{"compound": "InAl3S6", "space_group": "No. 8", "system": "+3% biaxial strain in the (001) plane", "method": "HSE06", "calculated minimum direct energy gap [eV]": 3.648}
{"compound": "Pb4CdSTe4", "space_group": "R-3m", "system": "+1.6% biaxial strain in the (0001) plane, other dimensions held", "method": "r2SCAN+SOC", "calculated minimum direct energy gap [eV]": 0.289}
{"compound": "PbCd3Se2Te2", "space_group": "Amm2", "system": "(010) surface, 15.1 Å film", "method": "HSE06", "calculated minimum direct energy gap [eV]": 2.236}
{"compound": "Al3NP2", "space_group": "No. 44", "method": "HSE06", "calculated minimum direct energy gap [eV]": 1.036}